Calculated properties

C$_{16}$H$_{36}$Ag$_2$N$_4$O$_5$ [No. 5]; r2SCAN+rVV10; V/N 8.5 Å³/atom
Ba2Sr2Ti2Te7Se [P1], at 2 GPa; DFT (r2SCAN); V/N 34.2 Å³/atom
Lu3MgZrN5 [Cm]; DFT (r2SCAN); V/N 12.6 Å³/atom
RhAgPtNiAl$_4$ [No. 47]; HSE12s; V/N 13.8 Å³/atom
Al3B8 [P6/mmm]; DFT (r2SCAN); V/N 8.9 Å³/atom
Y$_2$NiIn$_3$ [No. 25]; DFT (r2SCAN); V/N 23.3 Å³/atom
HfPtAl [No. 190]; DFT (r2SCAN); V/N 17.3 Å³/atom
MnFe$_3$Co$_2$Ni$_2$ [No. 38], P = 15 GPa; MEAM (force field); V/N 10.7 Å³/atom